DFT-r2SCAN run on Ca4AuGa in C2/c finished: Ga-site Vzz = 6.68 ×10²¹ V/m², ηQ(Ga) = 0.34, absolute value of eQV_zz/h at the gallium nucleus = 27.6 MHz, highest-frequency Ga NQR line = 14.1 MHz
DFT-r2SCAN run on LaRhPtGe2 in P4/nmm finished: La-site Vzz = 4.06 ×10²¹ V/m², ηQ(La) = 0.00, absolute value of eQV_zz/h at the lanthanum nucleus = 20.2 MHz, highest-frequency La NQR line = 4.33 MHz, Rh-site Vzz = -0.89 ×10²¹ V/m², ηQ(Rh) = 0.00
r²SCAN+U+rVV10 run on monoclinic Fe2SbCl8 in C2/m finished: Fe-site Vzz = 9.97 ×10²¹ V/m², ηQ(Fe) = 0.66, Sb-site Vzz = -5.98 ×10²¹ V/m², ηQ(Sb) = 0.19, absolute value of eQV_zz/h at the antimony nucleus = 78.5 MHz, highest-frequency Sb NQR line = 23.4 MHz
r²SCAN+rVV10 run on monoclinic ordered Y3BiTe0.5Se1.5 in C2/m finished: Bi-site Vzz = 2.54 ×10²¹ V/m², ηQ(Bi) = 0.58, absolute value of eQV_zz/h at the bismuth nucleus = 26.0 MHz, highest-frequency Bi NQR line = 4.20 MHz, Te-site Vzz = 5.26 ×10²¹ V/m², ηQ(Te) = 0.44